crystal & symmetry & functional & result \\
\hline
Ba$_3$Sr$_7$ intermetallic & Amm2, orthorhombic & DFT-r2SCAN & ΔE$_f$ -0.04 eV per atom \\
Sr$_2$InAlO$_5$ (strontium indium aluminum oxide) & Cmc2$_1$, orthorhombic & DFT-r2SCAN & shear modulus 44.3 GPa; Young's modulus E 113 GPa; lateral contraction ratio ν 0.27; density 5.31 g cm⁻³; modulus of hydrostatic compression 77.2 GPa; universal elastic anisotropy index 3.4 \\
BaSCl & Immm & DFT-HSE06 & computed energy gap 3.43 eV \\
NiPdAs (nickel palladium arsenide) & Pnma, orthorhombic & DFT-r2SCAN & Im ε$_{inter}$ at ħω = 0.5 eV 83; Im ε$_{inter}$ at ħω = 0.75 eV 35; Im ε$_{inter}$ at ħω = 1 eV 30; Im ε$_{inter}$ at ħω = 1.25 eV 26; Im ε$_{inter}$ at ħω = 1.5 eV 27; Im ε$_{inter}$ at ħω = 2 eV 22 \\